Computed values

We ran PET-OMat-S (machine-learned potential) on Si at the Ge position (SiGe) in Cu₂GeS₃ [#44] (1 in 5) and found that its substitution energy is -0.68 eV. We ran r²SCAN+SOC on Hf at the Ti position (HfTi) in Ti₃Ni [#223] (1 in 24) (remark: doubtful: it includes the strain energy of another functional's geometry) and found that its substitution energy is 0.29 eV. We ran DFT (r2SCAN) on Pb at the Tl position (PbTl) in KTlTe₂ [#140] (1 in 8) (remark: doubtful) and found that its substitution energy is -0.06 eV. We ran hybrid DFT (HSE06) on Pt substituting for Au in Ti2VAu [P4/mmm] (1 in 8) and found that its substitution energy is -1.36 eV.